First-principles data

crystal	symmetry	functional	result
diantimony tritelluride	No. 71	SevenNet-l3i5 (machine-learned potential)	conventional cell volume 649.4 Å³; number of formula units Z 4
BiAlO₃	No. 8	HSE06	conventional cell volume 119.6 Å³; number of atoms in the cell 10
NbPd₂Al	No. 123	HSE06	conventional cell volume (Z = 1) 59.98 Å³
Ba₂Ge	No. 62	PBE	conventional cell volume 478.4 Å³; number of atoms in the cell 12; volume per atom 39.87 Å³
Li₄BiScO₆	No. 5	r2SCAN	conventional cell volume 245.0 Å³; number of formula units Z 2
Li8SF6	R-3	r2SCAN	conventional cell volume (hexagonal axes) 468.6 Å³; number of formula units Z 3
MgZn₄O₅	No. 160	PET-OMAD-S (machine-learned potential)	conventional cell volume (hexagonal axes) 354.7 Å³; number of formula units Z 3
BaHf(PO4)2	C2/m	HSE06	conventional cell volume 362.4 Å³; number of atoms in the cell 24
TiCuSn	P63/mmc	r2SCAN	conventional cell volume 200.4 Å³; number of formula units Z 4
Ni₄AlAs₃	No. 187	PBEsol	conventional cell volume (Z = 1) 110.1 Å³
ScMnPt₂	No. 123	LDA	conventional cell volume 59.56 Å³; number of atoms in the cell 4; volume per atom 14.89 Å³
K₂TlNpO₆	No. 225	r2SCAN	conventional cell volume (40 atoms) 613.6 Å³